Calculated properties

Task: estimate the r2SCAN result for monoclinic Na2Ni2O4I (C2/m) (remark: the magnetic order is undecided).
Answer: M_tot 1.00 μB per formula unit

Task: estimate the r2SCAN result for Ag2ScVS4 (C2/m).
Answer: M_tot 2.0 μB per formula unit

Task: estimate the r2SCAN result for monoclinic CaHfGeO5 (C2/c).
Answer: M_tot 0.00 μB per formula unit

Q: What does r2SCAN give for Chevrel-phase ThMo6S8?
A: The M_tot is 0.00 μB per formula unit.

Q: What does r2SCAN give for tetragonal Ag2PtZrO5 (P4/mcc)?
A: The M_tot is 2.00 μB per formula unit.

Q: What does r2SCAN give for NaFe4Sb12 (Im-3) (remark: other calculations of this phase find no net moment)?
A: The M_tot is 2.99 μB per formula unit.

Task: estimate the r2SCAN+rVV10 result for cubic Tb6YTe8 (Fm-3m) (remark: 4f moments left out).
Answer: M_tot 0.00 μB per formula unit

Task: estimate the r2SCAN result for KMoO2(AsO4) (Fddd).
Answer: M_tot 0.00 μB per formula unit

Q: What does r2SCAN+U give for tetragonal K4AgCu3F12 (I4/mmm)?
A: The M_tot is 0.00 μB per formula unit.

Task: estimate the HSE06 result for trigonal NaPb3SnV3O12 (P-3).
Answer: M_tot 0.00 μB per formula unit

Task: estimate the r2SCAN+rVV10 result for YAl3N4 (Cm).
Answer: M_tot 0.00 μB per formula unit

Task: estimate the PBE+D3 result for mullite-type BiMn2O5 (remark: in its own antiferromagnetic order).
Answer: M_tot 0.00 μB per formula unit

Task: estimate the HSE06 result for tetragonal CsMg3GeSb (P4/nmm).
Answer: M_tot 0.00 μB per formula unit

Task: estimate the r2SCAN+rVV10 result for Mn5Fe2S8 (P-42m).
Answer: M_tot 15.0 μB per formula unit

Task: estimate the PBE result for hexagonal TiNb2V3Co6 (P63mc) (remark: another spin order may be lower).
Answer: M_tot 4.74 μB per formula unit

Task: estimate the r2SCAN result for V3Fe4Zn (R-3m).
Answer: M_tot 4.75 μB per formula unit

Task: estimate the LDA result for cubic Nb8Mn3Fe5 (Pm-3m) (remark: another spin order may be lower).
Answer: M_tot 4.40 μB per formula unit

Task: estimate the r2SCAN result for C15 GdPt2.
Answer: M_tot 7.1 μB per formula unit

Q: What does N12 give for triclinic AuFeClBr3 (P1)?
A: The M_tot is 0.00 μB per formula unit.

Task: estimate the r2SCAN result for orthorhombic WMo2Fe (Cmmm).
Answer: M_tot 0.00 μB per formula unit

Q: What does r2SCAN give for monoclinic Os5Pt (C2/m)?
A: The M_tot is 0.00 μB per formula unit.

Q: What does r2SCAN give for orthorhombic UCoNi (Imma)?
A: The M_tot is 0.00 μB per formula unit.

Q: What does PBEsol give for monoclinic NaGeAsO5 (C2/c)?
A: The M_tot is 0.00 μB per formula unit.

Task: estimate the PBEsol result for triclinic MoFeCo3 (P1) (remark: doubtful: it relaxed to a cell whose proportions differ from the given one's by over 8%; another spin order may be lower).
Answer: M_tot 4.99 μB per formula unit

Task: estimate the r2SCAN result for orthorhombic UWB4 (Pbam).
Answer: M_tot 0.00 μB per formula unit

Q: What does r2SCAN give for tetragonal Y3Co2Pt (P4/mmm)?
A: The M_tot is 1.13 μB per formula unit.

Q: What does r2SCAN+U give for orthorhombic BaLa2NiO5 (Immm)?
A: The M_tot is 0.00 μB per formula unit.

Task: estimate the r2SCAN result for orthorhombic ZrCuSn (Pnma).
Answer: M_tot 0.00 μB per formula unit

Q: What does r2SCAN give for rhombohedral Ti4Mo2ZnGe (R3m)?
A: The M_tot is 1.16 μB per formula unit.

Task: estimate the r2SCAN result for trigonal NaHoAl4C4 (P-3m1) (remark: 4f moments left out).
Answer: M_tot 0.00 μB per formula unit

Q: What does r2SCAN+rVV10 give for trigonal La2GeCl2 (P-3m1)?
A: The M_tot is 0.00 μB per formula unit.

Q: What does r2SCAN give for VMn2B4 (Immm)?
A: The M_tot is 4.57 μB per formula unit.